| Compound | Space group | Theory | Result |
|---|---|---|---|
| CdIn4I6 | P4/mnc | r²SCAN+rVV10 | hole mass (in the ab plane) 0.93 m_e; hole mass (along c) 0.39 m_e |
| Ba₄NiTa₁₀O₃₀ | C2, no. 5 | r²SCAN+U | hole mass (along b) 1.6 m_e; hole mass (along c) 1.8 m_e; hole mass (normal to the bc plane) 6.2 m_e |
| TlVSbI₆ | P312, no. 149 | r²SCAN+U+rVV10 | hole mass (in the ab plane) 7.5 m_e; hole mass (along c) 7.0 m_e |
| Y₂NpO₆ | Immm, no. 71 | r2SCAN meta-GGA | hole mass (along a) 2.6 m_e; hole mass (along b) 26 m_e |
| Ba3SiO | Pnma | r²SCAN+rVV10 | hole mass (along c) 0.55 m_e; hole mass (along b) 0.79 m_e; hole mass (along a) 0.82 m_e |
| Tl₃BiI₄Br₂ | C2, no. 5 | r²SCAN+rVV10 | hole mass (at 3° from [101]) 0.51 m_e; hole mass (along b) 0.55 m_e; hole mass (at 6° from [10−1]) 1.1 m_e |
| Li₃Mg(CO₃)(PO₄) | P2₁, no. 4 | r2SCAN meta-GGA | hole mass (at 6° from the normal to the ab plane) 6.4 m_e; hole mass (along b) 7.0 m_e; hole mass (at 6° from a) 12 m_e |
| BiCrTiO₆ | P4₂nm, no. 102 | r²SCAN+U | hole mass (in the ab plane) 2.7 m_e |
| Rb2NaVF6 | R-3m | r²SCAN+U | hole mass (in the ab plane) 28 m_e |
| CsK₂TaTe₄ | I4̄2m, no. 121 | r²SCAN+rVV10 | hole mass (in the ab plane) 0.90 m_e; hole mass (along c) 0.78 m_e |
| Na₃Y₃HfSe₈ | R3̄m, no. 166 | r²SCAN+rVV10 | hole mass (in the ab plane) 0.49 m_e; hole mass (along c) 4.9 m_e |
| AlPO₄ | I4̄, no. 82 | r2SCAN meta-GGA | hole mass (in the ab plane) 6.3 m_e; hole mass (along c) 5.3 m_e |
| Rb3PmTb2Te6 | C2/m | r²SCAN+rVV10 | hole mass (along a) 0.38 m_e; hole mass (along b) 0.38 m_e; hole mass (normal to the ab plane) 2.4 m_e |
| BaTaV₂O₈ | P1, no. 1 | r²SCAN+U | hole mass (at 4° from a) 3.6 m_e; hole mass (at 5° from the normal to the ac plane) 24 m_e; hole mass (at 2° from the normal to the ab plane) 29 m_e |
| CaCuO₂ | Cmmm, no. 65 | r2SCAN meta-GGA | hole mass (along a) 0.61 m_e; hole mass (along b) 1.3 m_e |
| BaPb(CO3)2 | C2/c | r2SCAN meta-GGA | hole mass (along b) 1.9 m_e; hole mass (along [101]) 2.5 m_e |
| Ba2YInS5 | Cmc21 | r²SCAN+rVV10 | hole mass (along b) 0.67 m_e; hole mass (along c) 3.0 m_e; hole mass (along a) 3.3 m_e |
| Sr₂Sc₂O₅ | P4/mmm, no. 123 | r2SCAN meta-GGA | hole mass (in the ab plane) 0.89 m_e |
| Na4Cd3(CO3)4(OH)2 | P21/c | r²SCAN+rVV10 | hole mass (along a) 2.6 m_e; hole mass (normal to the ab plane) 4.8 m_e; hole mass (along b) 5.7 m_e |
| NH₄AlF₄ | P4₂/mbc, no. 135 | r²SCAN+rVV10 | hole mass (in the ab plane) 4.7 m_e; hole mass (along c) 4.8 m_e |
| AuPS₄ | P1̄, no. 2 | r²SCAN+rVV10 | hole mass (at 48° from b) 1.1 m_e; hole mass (at 32° from the normal to the ab plane) 1.3 m_e; hole mass (at 29° from a) 1.9 m_e |
| K₂Ag₂SiS₄ | Fddd, no. 70 | r2SCAN meta-GGA | hole mass (along c) 0.57 m_e; hole mass (along b) 2.2 m_e; hole mass (along a) 3.5 m_e |
| CeCuOTe | P2₁/m, no. 11 | r2SCAN meta-GGA | hole mass (along b) 8.3 m_e; hole mass (at 19° from the normal to the bc plane) 11 m_e; hole mass (at 19° from c) 20 m_e |
| AlN | R3m | r2SCAN meta-GGA | hole mass (in the ab plane) 4.0 m_e; hole mass (along c) 0.82 m_e |
| KBaAu₃H₆ | R3, no. 146 | r2SCAN meta-GGA | hole mass (in the ab plane) 3.9 m_e; hole mass (along c) 8.7 m_e |
| AcBrCl₂ | Pm, no. 6 | r²SCAN+rVV10 | hole mass (along b) 2.4 m_e; hole mass (at 13° from the normal to the bc plane) 3.0 m_e; hole mass (at 13° from c) 10 m_e |
| OsOF₃ | Cmcm, no. 63 | r²SCAN+rVV10 | hole mass (along c) 0.38 m_e; hole mass (along b) 2.5 m_e |
| Rb₃CaPb₂Cl₉ | P3̄m1, no. 164 | r²SCAN+rVV10 | hole mass (in the ab plane) 0.78 m_e; hole mass (along c) 0.62 m_e |
| BaSi₂TeO₈ | C2/m, no. 12 | r2SCAN meta-GGA | hole mass (at 16° from [10−1]) 1.4 m_e; hole mass (along b) 2.5 m_e; hole mass (at 15° from [101]) 26 m_e |
| C₉H₁₆DyNaO₉ | P1̄, no. 2 | r²SCAN+rVV10 | hole mass (along a) 15 m_e |
| Zn₃Al₂Se₆ | R3, no. 146 | r2SCAN meta-GGA | hole mass (in the ab plane) 3.4 m_e; hole mass (along c) 0.45 m_e |
| AgGa(SO₄)₂ | C2/m, no. 12 | r2SCAN meta-GGA | hole mass (at 2° from [10−1]) 3.8 m_e; hole mass (along b) 5.6 m_e; hole mass (at 7° from [101]) 19 m_e |